DFT results

Co(ClO₄)₂ (R3̄, rhombohedral)
functional: r2SCAN+rVV10 shifted to the HSE06 gap
refractive index n (λ → ∞): 1.63
ε_inf: 2.67
589 nm refractive index: 1.65
long-wavelength refractive-index anisotropy: 0.009
birefringence at 589 nm: 0.009
V_d: 73
measured: refractive index 1.5 (at 589 nm)

CaAs (P6̄2m, hexagonal), germanium incorporated on the arsenic sublattice, Wyckoff position 4h (1/3, 2/3, 0.22), at the chemical potential limit that most favours the defect
functional: r2SCAN+rVV10 with HSE06 band edges
remark: further charges may be stable
ΔH_f (E_F = E_VBM + E_g/2): 1.29 eV

Ca₂GdO₃ (P3̄m1, trigonal)
functional: r2SCAN
D_calc: 5.65 g/cm3
formation energy with respect to competing phases: 73 meV per atom
cohesive energy E_c: 5.89 eV atom⁻¹
Fermi-level density of states: 0.17 per eV per atom

Ga3AlP4 (P-43m), at 600 K
functional: r2SCAN
median mean free path Λ of thermal energy carriers: 350 nm
median group velocity of heat-carrying phonons: 3.4 km/s
median relaxation time τ of the heat carriers: 100 ps

Ba₂SrSO₆ (Fm3̄m, cubic)
functional: PBEsol
volume: 13.5 Å^3/atom

ZrSn3 (Cmcm)
functional: r2SCAN
shear modulus: 42.2 GPa
Young's modulus: 108 GPa
Poisson's coefficient ν: 0.27
D_calc: 7.65 g/cm3
incompressibility K: 79.3 GPa
universal elastic anisotropy index: 0.37

CuScSe₂ (P3m1, trigonal), temperature: 300
functional: Boltzmann equation in r2SCAN
average lattice thermal conductivity at 300 K from the Boltzmann transport equation with r2SCAN: 3.44 W/mK
smallest principal value of the lattice thermal conductivity tensor at 300 K from the Boltzmann transport equation with r²SCAN: 2.76 W/mK
κ_ph anisotropy ratio (max/min, 300 K, r2SCAN-BTE): 1.37
mean relative phonon linewidth at 300 K (r2SCAN): 4.0 %
wave-like tunneling fraction of the lattice thermal conductivity at 300 K from the Boltzmann transport equation with r2SCAN: 4.44 %

K₂(HCO₃)F·H₂O (P2₁/m, monoclinic), electrons
functional: HSE06+SOC
highest power factor normalised by the relaxation time at 300 K: 3.2 ×10¹⁰ W/(m K² s)
highest power factor normalised by the relaxation time at 600 K: 9.1 ×10¹⁰ W/(m K² s)
highest power factor normalised by the relaxation time at 900 K: 17 ×10¹⁰ W/(m K² s)

HfNb₂B₄ (Immm, orthorhombic), carbon incorporated on the boron sublattice (9-fold site), substituted fraction x = 1/20
functional: r2SCAN+SOC
DOS within ~0.4 eV of E_F: 0.189 states/eV per atom

MgNbIr2 (I4/mmm)
functional: r2SCAN
principal EFG component V_zz at the Mg site: 0.13 ×10²¹ V/m²
asymmetry parameter of the electric field gradient at Mg: 0.00
Mg NQCC (absolute value): 0.625 MHz
highest nuclear quadrupole resonance frequency of magnesium: 0.188 MHz
principal EFG component V_zz at the Nb site: -0.89 ×10²¹ V/m²
asymmetry parameter of the electric field gradient at Nb: 0.00

amorphous ZrO2, Ag on Zr's site, mean over sites
functional: HSE06
remark: this method missed its lab check; a learned potential made the glass
unrelaxed charge transition level from E_VBM, 0 → -1 in the 0 geometry: 2.31 eV
E_C − E_t, vertical transition 0 → -1: 2.90 eV
unrelaxed charge transition level from E_VBM, -1 → -2 in the -1 geometry: 3.25 eV
E_C − E_t, vertical transition -1 → -2: 1.96 eV
unrelaxed charge transition level from E_VBM, -2 → -1 in the -2 geometry: 0.72 eV
E_C − E_t, vertical transition -2 → -1: 4.49 eV

CuMnVO₄(010) (Cmcm, orthorhombic), terminated by a half-occupied layer of O, with Cu, V, 2 O, 2 Mn, 2 O, V, Cu and 4 O beneath
functional: r2SCAN+U
surface energy σ: 0.51 J/m²

La₅FeRe₃O₁₆ (P1̄, triclinic)
functional: r2SCAN+U
magnitude of the Fe spin magnetic moment with spin-orbit coupling: 3.43 μ_B
net spin magnetisation including spin-orbit coupling: 2.05 μB per formula unit

YbIrIn (Pnma, orthorhombic)
functional: r2SCAN
shear modulus: 34 GPa
Young's modulus: 92 GPa

InSbSe₃ (P3m1, trigonal), sheet, 1 monolayer
functional: HSE06+D3
cleaving energy: 0.23 J/m²

Ti₂Nb₃C (I4/mmm, tetragonal)
functional: r2SCAN
E_f: -0.13 eV atom⁻¹

Ca₃Cd₄ZnO₈ (C2/m, monoclinic)
functional: r2SCAN
ΔE(VB1–VB2): 0.26 eV

ordered InP₀.₈Sb₀.₂ (I4̄m2, tetragonal), -3% (001) biaxial strain, out-of-plane dimension fixed
functional: PBEsol
frequency of the lowest Γ-point optical mode (negative values denote imaginary frequencies): 25.56 cm^-1

SnZn₄Se₅ (Imm2, orthorhombic), under biaxial strain of +0.5% in the (001) plane
functional: r2SCAN
calculated E_g: 1.10 eV

Tl3Fe2S4 (Pnma)
functional: r2SCAN
thallium 6s occupation number per atom: 1.8
normalized first moment of the occupied Tl 6s projected density of states about the VBM: -4.67 eV
thallium 6p occupation number per atom: 1.0
iron 3d occupation number per atom: 6.3
normalized first moment of the occupied Fe 3d projected density of states about the VBM: -3.40 eV
sulfur 3p occupation number per atom: 4.8

MgLu2Ni9 (R3m)
functional: PBEsol+DMFT
largest screened d-shell local moment in the paramagnetic phase: 0.159 μ_B
highest instantaneous on-site magnetic moment of the d electrons: 1.015 μ_B
quasi-particle mass in units of the bare band mass: 1.669

AgIn2SbO6 (R3)
functional: r2SCAN
E_hull: 66 meV per atom
cohesive energy E_c: 4.19 eV atom⁻¹
D_calc: 7.07 g/cm3
formation energy with SOC: -1.458 eV atom⁻¹

AgCuF₄ (P2₁/c, monoclinic)
functional: r2SCAN+U
maximum sphere-projected spin moment: 0.78 μ_B
energy by which the best altermagnetic configuration is favored over the best non-altermagnetic one: -5.0 meV per magnetic atom

tetragonal Mn2NiGa (I-4m2)
functional: r2SCAN
Mn 3d PDOS at E_F (states/eV/Mn atom): 0.58
Ni 3d PDOS at E_F (states/eV/Ni atom): 0.80
Ga 4s PDOS at E_F (states/eV/Ga atom): 0.031
Ga 4p PDOS at E_F (states/eV/Ga atom): 0.35

non-crystalline Te₄₅S₃₅Si₁₅Ge₅
functional: r2SCAN+rVV10
remark: a learned potential made the glass; the alloy has partly unmixed; this method failed its lab check; its conductivities tend to be low
Allen–Feldman thermal conductivity κ_AF at T = 600 K: 0.132 W/mK

Y₂Mo₃O₁₂ (Pba2, orthorhombic), oxygen vacancy, 4c site (0.01, 0.37, 0.43)
functional: r2SCAN with HSE06 band edges
remark: further charges may be stable
E(2+/1+) - E_VBM: 2.90 eV
E_CBM - E(2+/1+): 2.13 eV
E(1+/0) - E_VBM: 4.19 eV
E_CBM - E(1+/0): 0.84 eV

Mg₂AuAg, (110) film, ca. 9 Å thick, outermost silver exchanged for palladium
functional: TM
calculated E_g: 0.00 eV

LuAgSe2 (P212121)
functional: r2SCAN
E_hull: 6 meV per atom
cohesive energy E_c: 4.42 eV atom⁻¹
D_calc: 7.65 g/cm3
measured: density 7.64 g/cm³ (orthorhombic, AgErSe2 type, X-ray density)

RuAsO4 (I41md), neutral As vacancy, 24-atom cell
functional: HSEsol
remark: doubtful: the run may have ended in a false, metastable or unconverged electronic or spin state
DOS within ~0.4 eV of E_F: 0.191 states/eV per atom

Ca₂GaAlO₅ (Ima2, orthorhombic), 600 K
functional: r2SCAN
percentage ratio of third-order to harmonic forces under classical thermal sampling: 21
percentage share of four-phonon interactions in the scattering of heat-conducting phonons: 14
tunnelling contribution as a percentage of thermal conductivity: 33

VFe3As4 (Pm)
functional: r2SCAN
density of states at the Fermi level: 0.15 per eV per atom

InSbSe2 (R-3m), holes
functional: HSE06+SOC
maximum PF/τ at 600 K with a Seebeck coefficient of at least 100 μV/K in magnitude: 86 ×10¹⁰ W/(m K² s)